Calculated properties

| Compound | Space group | Method | Remark | Result |
|---|---|---|---|---|
| Zn4HfSn3O12 | P-1 | MACE-MPA-0 (machine-learned potential) | - | Hill-averaged shear modulus GH 80.75 GPa; isotropic Young's modulus in the Voigt–Reuss–Hill (VRH) scheme 210.0 GPa; frequency of the highest optical mode at Γ in the computed cell 703.2 cm⁻¹; Voigt-Reuss-Hill Poisson ratio ν_VRH 0.300; longitudinal sound speed in the polycrystalline material 6.295 km/s; transverse wave speed cT in a polycrystalline solid 3.362 km/s |
| tetragonal TaRh | #123 | MACE-MPA-0 (machine-learned potential) | - | Hill-averaged shear modulus GH 71.32 GPa; isotropic Young's modulus in the Voigt–Reuss–Hill (VRH) scheme 194.0 GPa; elastic stiffness coefficient c11 370.8 GPa; elastic stiffness coefficient c12 151.1 GPa; elastic stiffness coefficient c13 163.4 GPa; elastic stiffness coefficient c33 384.2 GPa |
| Sr4Rh4PbSi3 | I4mm | PET-MAD-S 1.6 (machine-learned potential) | doubtful: it relaxed to a cell whose proportions differ from the given one's by over 8% | Hill-averaged shear modulus GH 32.86 GPa; isotropic Young's modulus in the Voigt–Reuss–Hill (VRH) scheme 79.37 GPa; elastic stiffness coefficient c11 121.5 GPa; elastic stiffness coefficient c12 14.70 GPa; elastic stiffness coefficient c13 30.18 GPa; elastic stiffness coefficient c33 46.58 GPa |
| tetragonal Hf9Co11 | #87 | MACE-MPA-0 (machine-learned potential) | - | Hill-averaged shear modulus GH 47.72 GPa; isotropic Young's modulus in the Voigt–Reuss–Hill (VRH) scheme 129.7 GPa; elastic stiffness coefficient c11 220.5 GPa; elastic stiffness coefficient c12 114.0 GPa; elastic stiffness coefficient c13 120.1 GPa; elastic stiffness coefficient c33 228.5 GPa |
| In2AsAlSb4 | Pm | PET-MAD-S 1.6 (machine-learned potential) | - | Hill-averaged shear modulus GH 7.13 GPa; isotropic Young's modulus in the Voigt–Reuss–Hill (VRH) scheme 20.19 GPa; Voigt-Reuss-Hill Poisson ratio ν_VRH 0.416; longitudinal sound speed in the polycrystalline material 3.104 km/s; transverse wave speed cT in a polycrystalline solid 1.179 km/s; elastic Debye temperature θD 124.0 K |
| rhombohedral MgScInSiO6 | #146 | MACE-MPA-0 (machine-learned potential) | - | Hill-averaged shear modulus GH 87.89 GPa; isotropic Young's modulus in the Voigt–Reuss–Hill (VRH) scheme 220.7 GPa; elastic stiffness coefficient c11 317.1 GPa; elastic stiffness coefficient c12 128.6 GPa; elastic stiffness coefficient c13 70.92 GPa; elastic stiffness coefficient c33 218.2 GPa |
| Ca3PClBr2 | P4/mmm | SevenNet-0+D3(BJ) (machine-learned potential) | - | Hill-averaged shear modulus GH 22.13 GPa; isotropic Young's modulus in the Voigt–Reuss–Hill (VRH) scheme 57.28 GPa; elastic stiffness coefficient c11 105.0 GPa; elastic stiffness coefficient c12 18.81 GPa; elastic stiffness coefficient c13 17.88 GPa; elastic stiffness coefficient c33 98.42 GPa |
| cubic MoCr4Al | #216 | PET-OMat-S (machine-learned potential) | - | Hill-averaged shear modulus GH 91.48 GPa; isotropic Young's modulus in the Voigt–Reuss–Hill (VRH) scheme 241.5 GPa; elastic stiffness coefficient c11 339.1 GPa; elastic stiffness coefficient c12 166.3 GPa; elastic stiffness coefficient c44 95.04 GPa; Voigt-Reuss-Hill Poisson ratio ν_VRH 0.320 |
| tetragonal Sc2CrAu9 | #123 | PET-OMat-S (machine-learned potential) | - | Hill-averaged shear modulus GH 15.56 GPa; isotropic Young's modulus in the Voigt–Reuss–Hill (VRH) scheme 44.82 GPa; elastic stiffness coefficient c11 144.2 GPa; elastic stiffness coefficient c12 117.4 GPa; elastic stiffness coefficient c13 112.7 GPa; elastic stiffness coefficient c33 146.2 GPa |
| rhombohedral Rb3K2AgBi2 | #166 | PET-OMAD-S+D3(BJ) (machine-learned potential) | - | Hill-averaged shear modulus GH 7.74 GPa; isotropic Young's modulus in the Voigt–Reuss–Hill (VRH) scheme 20.11 GPa; elastic stiffness coefficient c11 33.34 GPa; elastic stiffness coefficient c12 12.15 GPa; elastic stiffness coefficient c13 6.06 GPa; elastic stiffness coefficient c33 35.21 GPa |